r²SCAN+rVV10 predicts that Pnma SrRuO₃(010) grown on F4̄3m BeTe(100), lattice match 2 (remark: this method failed a lab check: work of separation) has a work of separation of 2.30 J/m².
r²SCAN + spin-orbit coupling predicts that tetragonal Hf₃Pt₄Bi₂Sb₂ (space group I4̄2m, no. 121) (remark: The undoped crystal's own electrons and holes change the coefficient by 10 μV/K or more up to 10¹⁸ per cm³ at 600 K and up to 10¹⁹ at 900 K, and the second set's often at heavier doping and lower temperature too. Those values, of which some even have their sign reversed, hang on the gap, and on giving electrons and holes the same relaxation time. HSE06 gives these bands a gap of 0.71 eV) has a undoped Seebeck coefficient (300 K) of -190 μV/K, a undoped Seebeck coefficient (600 K) of -116 μV/K and a undoped Seebeck coefficient (900 K) of -86 μV/K.
r²SCAN+U gives plutonium(III) phosphate monazite a volume of 12.4 Å³ per atom.
DFT (r2SCAN) predicts that YIn₃ deposited on GaN(0001̄) has an interface energy of 0.36 J/m².
hybrid DFT (HSE06) gives HgS (space group Pmmn) a computed band gap of 0.90 eV. When HgS (α (cinnabar), P3121) is measured, the band gap is 2.03 eV (298 K, direct).
DFT (r2SCAN) predicts that monoclinic Ni₃ZnB₂ (space group C2/m, no. 12) has a states at the Fermi level per eV per atom of its element (Ni 3d) of 0.39, a states at the Fermi level per eV per atom of its element (Zn 3d) of 0.008 and a states at the Fermi level per eV per atom of its element (B 2p) of 0.19.
r²SCAN+rVV10 gives P3̄m1 Mg₃Sb₂(0001) grown on P2₁/m Zn₃Mo₂O₉(001) a work of separation of 1.15 J/m², a shortest distance across of 1.98 Å and an interface dipole of 0.37 eV.
DFT (r2SCAN) predicts that orthorhombic Ti₂As (space group Pnma, no. 62) has an interband ε2 (0.5 eV) of 64, an interband ε2 (0.75 eV) of 40, an interband ε2 (1 eV) of 33, an interband ε2 (1.25 eV) of 29, an interband ε2 (1.5 eV) of 25 and an interband ε2 (2 eV) of 19.
rVV10 predicts that monoclinic C₂N₂O₆S₂ (space group C2/c, no. 15) has a volume of 12.9 Å³ per atom.
DFT (r2SCAN) gives zircon-type scandium phosphate (under uniaxial strain of +1.6% in the [100] direction) a computed smallest direct gap of 5.363 eV.
DFT (r2SCAN) gives monoclinic Sc₃Au₄Al₂ (space group C2/m, no. 12) a width of hyperbolic range of 0.00 eV and a mean interband ε2 from 800 to 2500 nm of 36.
r²SCAN+rVV10 predicts that Pnnm CuSe₂(001) grown on Fm3̄m ZrO₂(111), lattice match 3 (remark: this method failed a lab check: work of separation) has a work of separation of 0.628 J/m².